Simulation summary

We ran DFT (LDA) on orthorhombic PtPdNiGa [Pmmm] and found that its volume of the unit cell is 52.22 Å³ and its number of atoms in the cell is 4.

We ran PET-MAD-S 1.6 (machine-learned potential) on Na2AuSn [F-43m] and found that its volume of the unit cell (16 atoms) is 337.6 Å³ and its volume per atom is 21.10 Å³.

We ran r²SCAN+rVV10 on Li2ZnSiTe4 [I-42m] and found that its volume of the unit cell is 454.2 Å³ and its number of formula units Z is 2.

When tetragonal Ba3ZrSn2O9 [P4/mmm] is calculated with DFT (PBEsol), the volume of the unit cell is 215.0 Å³, the number of formula units Z is 1 and the volume per atom is 14.34 Å³.

When Mg3ZnSe4 [P-43m] is calculated with DFT (PBEsol), the volume of the unit cell is 201.5 Å³, the number of atoms in the cell is 8 and the volume per atom is 25.19 Å³.

We ran DFT (r2SCAN) on trigonal Rb2ScReO6 [P-31c] and found that its volume of the unit cell (Z = 2) is 324.2 Å³.

We ran DFT (r2SCAN) on cubic Mn3Fe4Co8Ga [Pm-3m] and found that its volume of the unit cell is 183.8 Å³ and its number of formula units Z is 1.

When orthorhombic Mg2ZnTe3 [Imm2] is calculated with r²SCAN+rVV10, the volume of the unit cell (12 atoms) is 379.0 Å³.

When Mn2Co3Si [P-3m1] is calculated with DFT (r2SCAN), the volume of the unit cell is 133.0 Å³ and the number of atoms in the cell is 12.

We ran rev-vdW-DF2 on ThCr2Si2-type BaRh2As2 and found that its volume of the unit cell is 217.7 Å³ and its number of formula units Z is 2.

We ran DFT (PBEsol) on wolframite indium orthotantalate and found that its volume of the unit cell is 145.3 Å³, its number of formula units Z is 2 and its volume per atom is 12.11 Å³.

We ran r²SCAN-L on SrNiZnAl2 [I4mm] and found that its volume of the unit cell is 192.0 Å³ and its number of atoms in the cell is 10.

We ran HSE03 on tetragonal Cu4AgAl5 [P4/mmm] and found that its volume of the unit cell (10 atoms) is 141.0 Å³.

We ran r²SCAN+U on rhombohedral Bi2CoHfO6 [R3] and found that its volume of the unit cell (hexagonal axes) is 408.6 Å³, its number of formula units Z is 3 and its volume per atom is 13.62 Å³.

We ran DFT (r2SCAN) on tetragonal Ag5O(SO4)2 [I4mm] and found that its volume of the unit cell is 453.4 Å³, its number of formula units Z is 2 and its volume per atom is 14.17 Å³.

We ran DFT (r2SCAN) on tetragonal SrPdH2 [P4/mmm] and found that its volume of the unit cell is 54.56 Å³, its number of formula units Z is 1 and its volume per atom is 13.64 Å³.